[r2SCAN meta-GGA] monoclinic Ir2Co5(001) surface (space group C2/m, #12), slab thickness = 16.8 Å: work function = 4.68 eV
[r2SCAN meta-GGA] CaAgAu2Al2 (space group P-3m1): states at the Fermi level = 0.34 per eV per atom
[r2SCAN with HSE06 band edges] 15R-ZnS (space group R3m), In on Zn's site, site 3a at 0 0 0.4: unpaired electrons (charge +1) = 0.00, unpaired electrons (charge 0) = 1, unpaired electrons (charge -1) = 0.00
[MACE-MPA-0 (machine-learned potential)] Ni4CuAgAl6 (space group C2/m): shear modulus (Hill average) = 40.24 GPa, Young's modulus (Hill average) = 110.5 GPa, Poisson's ratio (Hill average) = 0.373, longitudinal speed of sound in a polycrystal = 5.700 km/s, transverse speed of sound in a polycrystal = 2.569 km/s, elastic Debye temperature = 367.8 K
[r2SCAN meta-GGA] monoclinic Sr4Ir2Zn3 (space group C2/m, #12): absorption of a small sphere in water (400 to 700 nm) = 25 μm²/μm³, absorption of a small sphere in water (700 to 1350 nm) = 8.0 μm²/μm³
[GGA-PBEsol] trigonal MgHg2Zn3Te6 (space group P3m1, #156), -3.6% isotropic strain within the (10-10) plane (remark: doubtful: the gap is so narrow that the bands may be inverted): hole mass (harmonic mean over directions) = 0.126 m_e
[PBEsol+DMFT] rocksalt titanium mononitride (space group Fm-3m, #225): largest lasting moment of a d shell in the paramagnet = 0.108 μB, largest instantaneous moment of a d shell = 1.427 μB, mass enhancement of the quasiparticles = 1.190
[r2SCAN meta-GGA] hexagonal Lu2CoAl3 (space group P63/mmc, #194): quadrupole coupling size (Co) = 20.3 MHz, highest NQR line (Co) = 3.94 MHz, field gradient Vzz (Al) = -1.63 ×10²¹ V/m², field gradient's asymmetry (Al) = 0.26, quadrupole coupling size (Al) = 5.78 MHz, highest NQR line (Al) = 1.71 MHz